r²SCAN run on AgGeP (space group R3m) finished: formation energy = 0.22 eV/atom
r²SCAN+rVV10 run on Cd₆Cs₆Te₁₁ (space group Pmc2₁) finished: formation energy = -0.86 eV/atom
r²SCAN+rVV10 run on HgO₆Zn₅ (space group P31m) finished: formation energy = -1.42 eV/atom
r²SCAN run on Ca₂Cu₃Ga (space group P6₃/mmc) finished: formation energy = -0.23 eV/atom
r²SCAN run on Cr2As3 (space group C2/m) finished: formation energy = -0.23 eV/atom
PBE+D3 run on brownmillerite Co₂O₅Sr₂ (space group Ima2) finished: formation energy = -1.87 eV/atom
r²SCAN+rVV10 run on BaCaTe₃Zn (space group Cmcm) finished: formation energy = -1.51 eV/atom
r²SCAN run on B₄CrTi (space group P6/mmm) finished: formation energy = -0.72 eV/atom